First-principles data

Hf2ZnN in R-3m
functional: r²SCAN
bulk modulus: 153 GPa

Sc-Mg-Rh-Pt compound Sc₅Mg₂RhPt₂ in P4/mbm
functional: r²SCAN
bulk modulus: 93 GPa

titanium nickel oxide Ti₃NiO in Cmcm
functional: r²SCAN
bulk modulus: 188 GPa

Ag-Zn-Ga compound Ag₅Zn₆Ga in Immm
functional: r²SCAN
bulk modulus: 100 GPa

InAl3N2P2 in P3m1
functional: GGA-PBEsol
bulk modulus: 111 GPa

TaMo2O6 in P-421m
functional: r2SCAN+U
bulk modulus: 235 GPa

dhcp Pd
functional: LDA
remark: doubtful: the differences between the cells may be largely numerical noise or rounding
bulk modulus: 226 GPa
measured: Pd (fcc, Fm-3m): bulk modulus = 180.8 GPa

W7Mo in R-3m
functional: r²SCAN
bulk modulus: 314 GPa

MgIn₂(BO₃)₂ in P1̄
functional: r²SCAN
bulk modulus: 93 GPa

magnesium mercury zinc sulfide Mg₂Hg₂ZnS₅ in Cm
functional: PET-OMat-S (machine-learned potential)
bulk modulus: 55 GPa

CuHg3O4 in C2/c
functional: r2SCAN+U
bulk modulus: 81 GPa

La₃BN₃ in P4/mmm
functional: r²SCAN
bulk modulus: 118 GPa

Mo5Ru3 in Cmmm
functional: HSE06
bulk modulus: 292 GPa

strontium silver oxide Sr₇Ag₂O₁₂ in R32
functional: r²SCAN
bulk modulus: 91 GPa

Co-In-Sn compound Co₃InSn₂ in P6/mmm
functional: r²SCAN
bulk modulus: 110 GPa

LiBa₆ScTe₄S₆ in P3̄
functional: r2SCAN+rVV10
bulk modulus: 31 GPa

InGaB₂P₄ in Amm2
functional: PET-MAD-S 1.6 (machine-learned potential)
bulk modulus: 107 GPa

Ta3Rh in Pm-3n
functional: GGA-PBEsol
bulk modulus: 243 GPa

Cu₃GeSi₂O₉ in P2₁/m
functional: r2SCAN+U
bulk modulus: 50 GPa

Ti-Co-Sn compound Ti₃Co₂Sn₃ in P6̄2m
functional: r²SCAN
bulk modulus: 118 GPa

Sc₄InGeN₂ in P6̄m2
functional: r²SCAN
bulk modulus: 119 GPa

Cu₂SiTe₂Se in Cmc2₁
functional: r²SCAN
bulk modulus: 61 GPa

NaBrO₃ in P2₁3
functional: revPBE+D3
bulk modulus: 28 GPa
measured: bulk modulus = 29.96 GPa (cubic, single crystal, 298 K, Hill average of single-crystal constants, adiabatic, ultrasonic pulse)

scandium bismuth sulfide Sc₂BiS in R3m
functional: r²SCAN
bulk modulus: 79 GPa